DFT results

HgP2 in P-3m1, trigonal was studied in r²SCAN and r²SCAN+rVV10, where its largest ωLO among the polar modes equals 52 1/cm.

CaSn2O5 in Cmcm, orthorhombic was studied in r²SCAN, where its largest ωLO among the polar modes equals 748 1/cm.

Within r²SCAN and r²SCAN+rVV10, spinel Y2CdSe4 is found to have a largest ωLO among the polar modes of 246 1/cm.

Li2W2O7 in P-1, triclinic was studied in r²SCAN, where its largest ωLO among the polar modes equals 1000 1/cm.

Within r²SCAN, benitoite-type BaTiSi3O9 is found to have a largest ωLO among the polar modes of 1105 1/cm.

Within r²SCAN+U and HSE06, SrLaVO4 in I4mm, tetragonal is found to have a largest ωLO among the polar modes of 751 1/cm.

SrAgSb in P63/mmc, hexagonal was studied in r²SCAN and r²SCAN+rVV10, where its largest ωLO among the polar modes equals 173 1/cm.

AgTaTeO6 in P-31c, trigonal was studied in r²SCAN, where its largest ωLO among the polar modes equals 696 1/cm.

Within r²SCAN and r²SCAN+rVV10, Ag2(NH3)4SO4 in P-421c, tetragonal is found to have a largest ωLO among the polar modes of 3444 1/cm.

BaAgNiF6 in C2, monoclinic was studied in r²SCAN+U and HSE06, where its largest ωLO among the polar modes equals 488 1/cm.

Ba2(H2PO3)2(C2O4) in C2/c, monoclinic was studied in r²SCAN and r²SCAN+rVV10, where its largest ωLO among the polar modes equals 2960 1/cm.

Within r²SCAN and HSE06, Mg4MnS5 in C2/m, monoclinic is found to have a largest ωLO among the polar modes of 394 1/cm.

AgAlTe2 in I-42d, tetragonal was studied in r²SCAN and r²SCAN+rVV10, where its largest ωLO among the polar modes equals 333 1/cm.

Within r²SCAN and HSE06, Cu4ZnFeGe2S8 in Amm2, orthorhombic is found to have a largest ωLO among the polar modes of 383 1/cm.

RbCu2VS4 in Ama2, orthorhombic was studied in r²SCAN, where its largest ωLO among the polar modes equals 496 1/cm.

VO(SeO3) in P21/c was studied in r²SCAN+U and HSE06, where its largest ωLO among the polar modes equals 996 1/cm.

Rh2O3 in R-3c, rhombohedral was studied in r²SCAN, where its largest ωLO among the polar modes equals 642 1/cm.

ZnAl2Te4 in P-42m, tetragonal was studied in r²SCAN and r²SCAN+rVV10, where its largest ωLO among the polar modes equals 374 1/cm.

BiCuOS in P4/nmm was studied in r²SCAN, where its largest ωLO among the polar modes equals 517 1/cm.

CaMg2Bi2 in P-3m1 was studied in r²SCAN and r²SCAN+rVV10, where its largest ωLO among the polar modes equals 248 1/cm.

Within r²SCAN, Ga(SO4)F in P-1, triclinic is found to have a largest ωLO among the polar modes of 1269 1/cm.

Within r²SCAN+U and HSE06, NiAlS2 in I212121 is found to have a largest ωLO among the polar modes of 493 1/cm.

Within r²SCAN+U and HSE06, PbFe2(AsO4)2(OH)2 in C2/m is found to have a largest ωLO among the polar modes of 3477 1/cm.

Within r²SCAN and HSE06, Dy3BeCrS7 in P63 is found to have a largest ωLO among the polar modes of 555 1/cm.

low-temperature Ru2Ge3 was studied in r²SCAN, where its largest ωLO among the polar modes equals 347 1/cm.

Within r²SCAN and r²SCAN+rVV10, CaLaAgTe3 in P21/m, monoclinic is found to have a largest ωLO among the polar modes of 214 1/cm.

antifluorite K2O was studied in r²SCAN, where its largest ωLO among the polar modes equals 354 1/cm.

YScO2(O2) in Cm, monoclinic was studied in r²SCAN, where its largest ωLO among the polar modes equals 923 1/cm.

K3MnCrO8 in R3m, rhombohedral was studied in r²SCAN, where its largest ωLO among the polar modes equals 1027 1/cm.

Within r²SCAN+U and HSE06, SrFe(CO3)2 in P-1, triclinic is found to have a largest ωLO among the polar modes of 1581 1/cm.

Within r²SCAN, zinc-blende BP is found to have a largest ωLO among the polar modes of 823 1/cm. In the lab, BP (F-43m) shows a zone-centre LO phonon of 827 cm⁻¹ (zincblende, Raman).

SrLuCuSe3 in Cmcm was studied in r²SCAN, where its largest ωLO among the polar modes equals 206 1/cm.